AcAsO4 (P21/c) by r2SCAN meta-GGA -> EFG tensor eigenvalue V_zz for Ac 24.7 ×10²¹ V/m², EFG asymmetry parameter η at the Ac site 0.47, EFG tensor eigenvalue V_zz for As -3.27 ×10²¹ V/m², EFG asymmetry parameter η at the As site 0.53, absolute value of eQV_zz/h at the arsenic nucleus 24.6 MHz, highest-frequency As NQR line 12.9 MHz
AmBi6O12 (R-3) by r2SCAN meta-GGA -> net magnetization 0.11 T
Zn2HgMgS4 (R3m), Cl_S defect (next to 1 Hg and 3 Mg), 1 in 16 by DFT (PBEsol) -> calculated widest DOS gap near the Fermi level E_F 0.697 eV, calculated electronic gap between occupied and empty levels 0.000 eV
Gd2SbO2 (I4/mmm) by r2SCAN meta-GGA -> density of states within about 0.4 eV of the Fermi energy 0.140 states/eV per atom, spin polarisation in the vicinity of the Fermi level -2.27 %, largest single-site spin moment (m_max) 6.912 μB
WZrS2Se2 (P3m1), +1.6% biaxial strain in the (0001) plane by r2SCAN+rVV10 -> density of states within about 0.2 eV of the Fermi energy 0.313 states/eV per atom, strain energy 7.396 meV/atom, average in-plane stress (σ_xx + σ_yy)/2 (tensile > 0) 3.341 GPa
Cu3Ca2Si (Cm) by r2SCAN meta-GGA -> worst-axis ρ_0λ 34.3 ×10⁻¹⁶ Ω m²
Zn2CdMgO4 (I-42m) by r2SCAN shifted to the HSE06 gap -> n(0) 1.93, electronic contribution to the dielectric constant 3.72, refractive index n (λ = 589 nm) 2.04, optical anisotropy Δn in the long-wavelength limit 0.011, Δn(589 nm) 0.003, direct absorption onset at α = 1 μm⁻¹ 2.52 eV
V4GaS8 (F-43m) by r2SCAN meta-GGA -> vib. free energy (50 K) 47 meV/atom, vib. free energy (100 K) 45 meV/atom, vib. free energy (200 K) 34 meV/atom, vib. free energy (298 K) 14 meV/atom, vib. free energy (600 K) -89 meV/atom, vib. free energy (1000 K) -284 meV/atom
Pd8AuBi2 (Imm2) by r2SCAN meta-GGA -> real relative permittivity (n² − k²) at 633 nm -7.1, imaginary permittivity ε″ at 633 nm 21
DyCsS2 (P63/mmc), at 600 K by r2SCAN+rVV10 -> median mean free path of heat carriers 12 nm, median velocity of the phonons responsible for heat conduction 2.0 km/s, median heat-carrier lifetime 6.4 ps
InSbO4 (P21/c), at 600 K by r2SCAN meta-GGA -> a-axis lattice thermal conductivity 9.2 W/(m K), b-axis lattice thermal conductivity 8.7 W/(m K), lattice thermal conductivity κ_l in the c direction 10 W/(m K)
V7Ge (I4/mmm) by r2SCAN meta-GGA -> mean atomic volume 13.5 Å³ per atom
Ca3TeO6 (P21/c) by r2SCAN meta-GGA -> average second-order on-site IFC of Ca atoms 138 N/m, average second-order on-site IFC of Te atoms 763 N/m, average second-order on-site IFC of O atoms 204 N/m
CrOF (Pmmn) by r2SCAN+U+rVV10 -> largest on-site spin moment (sphere-integrated) 2.45 μB
orthorhombic PdS2(001) with a NiAs-type RhTe(10-10) overlayer by r2SCAN+rVV10 with HSE06 band edges (remark: this method failed a lab check: a barrier's change between two metals on one substrate) -> n-type Schottky barrier height 0.38 eV, p-type Schottky barrier height 0.53 eV
Ca2Ni2GaC (Immm), (100) surface, 4.0 Å film by r2SCAN+rVV10 -> density of states within about 0.2 eV of the Fermi energy 1.075 states/eV per atom
wurtzite BeO, -1% biaxial strain in the (10-10) plane by r2SCAN meta-GGA -> lowest zone-centre optic mode frequency (negative when imaginary) 339.0 cm^-1, isotropic average of the lattice thermal conductivity tensor at 300 K 383.8 W/(m K), κ_lat ⊥ c at 300 K 381.6 W/(m K), c-axis lattice thermal conductivity at 300 K 388.2 W/(m K), isotropic average of the lattice thermal conductivity tensor at 300 K in the absence of isotopic disorder 392.8 W/(m K) [experiment: unstrained BeO (P63mc): thermal conductivity = 2.1 W/(cm K) (density 2.8 g/cm3), thermal conductivity = 2.1 W/(cm K) (ceramic, 98% BeO); unstrained BeO (bromellite, P63mc): thermal conductivity = 370 W/(m K) (in the basal plane)]
Sn2Ir2Sr (I4/mmm) by r2SCAN meta-GGA -> reflectivity at 450 nm 39 %, reflectivity at 550 nm 41 %, reflectivity at 633 nm 47 %, reflectivity at 650 nm 47 %
Cs3TlMn2Br8 (P-3m1) by r2SCAN+U+rVV10 -> net magnetic moment μ 0.00 μB per atom
tetragonal Ho2Ge2O7 by r2SCAN meta-GGA -> maximum polar-mode LO frequency ω_LO 901 cm^-1
CoCaSi3 (Cmmm) by r2SCAN meta-GGA -> EFG tensor eigenvalue V_zz for Ca 1.22 ×10²¹ V/m², EFG asymmetry parameter η at the Ca site 0.19, absolute value of eQV_zz/h at the calcium nucleus 1.21 MHz, highest-frequency Ca NQR line 0.258 MHz, EFG tensor eigenvalue V_zz for Co -4.16 ×10²¹ V/m², EFG asymmetry parameter η at the Co site 0.06
Ga2BaO4 (Pnma) by SevenNet-0 (machine-learned potential) -> G_VRH 34.87 GPa, aggregate Young's modulus Y (VRH) 94.33 GPa, VRH Poisson's ratio 0.352, polycrystalline longitudinal elastic wave velocity v_l 4.991 km/s, polycrystalline transverse sound velocity 2.382 km/s, elastic Debye temperature θ_D 337.9 K
Cu6Ge2S (P-62m) by DFT (PBEsol) -> incompressibility 127 GPa
Sc2GeS (R-3m) by r2SCAN+rVV10 -> rigidity modulus 52 GPa, Young's modulus E 130 GPa